When FeWCl5 (C2/c) is calculated with r²SCAN+U+rVV10 shifted to the HSE06 gap, the refractive index n (λ → ∞) is 1.97, the ion-clamped dielectric constant is 3.88, the real part of the complex refractive index at 589 nm is 2.03, the birefringence in the long-wavelength limit is 0.084, the Δn(589 nm) is 0.101 and the Abbe value is 22.
We ran r²SCAN with spin–orbit coupling on BaGeO3 (P-1) and found that its valence-band spin splitting is 0.00 meV, its valence-band spin-splitting strength α_v is 0.00 eV Å, its spin splitting Δ_CB is 0.00 meV and its CB spin-splitting coefficient α is 0.00 eV Å.